Simulation summary

Q: What does DFT-r2SCAN give for CaYIr<sub>2</sub>Ge<sub>4</sub> [Immm]?
A: The mean Bader basin volume V<sub>Bader</sub> of Ca is 12.1 Å^3, the mean Bader basin volume V<sub>Bader</sub> of Y is 16.1 Å^3, the mean Bader basin volume V<sub>Bader</sub> of Ir is 23.8 Å^3 and the mean Bader basin volume V<sub>Bader</sub> of Ge is 18.9 Å^3.

Task: estimate the DFT-r2SCAN result for SrMn<sub>2</sub>C<sub>2</sub> [I4/mmm].
Answer: average interband ε₂ between 800 and 2500 nm 13

Q: What does DFT-r2SCAN give for WHfGe2Si2 [P4mm] (at the lattice parameters of NbWGe2Si2)?
A: The ρ × λ parallel to the c axis is 22.59 10⁻¹⁶ Ω m².

Task: estimate the DFT-r2SCAN result for K3Cr(O2)4 [I-42m].
Answer: Θ<sub>CW</sub> -1.0 K

Task: estimate the r2SCAN+rVV10 with HSE06 band edges result for a selenium-on-phosphorus antisite in CdInPSe [R3m] (defect formation energy minimized over growth conditions).
Answer: formation energy at the VBM for charge state +1 -0.96 eV and formation energy at the VBM for charge state 0 0.39 eV

Task: estimate the DFT-r2SCAN result for CsAuCdSe2 [Cmme] (+0.75% biaxial strain in the (001) plane) (remark: without LO-TO splitting).
Answer: top zone-centre optical mode 230 cm-1

Q: What does DFT-r2SCAN give for Hf<sub>2</sub>TiPd<sub>4</sub>As<sub>4</sub>(100) [Pm] (half a layer of Ti termination above Pd)?
A: The electron work function is 3.89 eV.

Q: What does r2SCAN+DMFT at 600 K with a fixed double counting give for NiPd<sub>2</sub>Zn [P4/mmm] (double counting: fixed, bands: r2scan, kelvin: 600)?
A: The relative DMFT spectral weight of the magnetic ions at the poorer gap edge (taken as 0 for no gap or a gap set by a wide band) is 0.00 %.

Task: estimate the DFT-HSE06 result for Li<sub>4</sub>UO<sub>5</sub>(001) [I4/m] (Li<sub>4</sub>UO<sub>5</sub> termination above Li<sub>4</sub>UO<sub>5</sub>, from the bulk band edges).
Answer: VBM depth below vacuum 5.80 eV

Task: estimate the DFT (LDA) result for MgTlO<sub>6</sub>I [P312] (16 GPa).
Answer: min. optical phonon freq. at Γ (imag. as negative) 57.33 cm-1

Q: What does r2SCAN+U give for Sr2MnHfO6 [I4/m]?
A: The calculated band-gap energy is 2.31 eV.

Task: estimate the r2SCAN with spin–orbit coupling result for Cs4VTe4 [P42/nmc].
Answer: m<sub>orb</sub>(V) for M ∥ c -0.040 μB, m<sub>orb</sub>(Te) for M ∥ c 0.004 μB, m<sub>L</sub>(V) with spins along the a direction -0.021 μB and m<sub>L</sub>(Te) with spins along the a direction 0.005 μB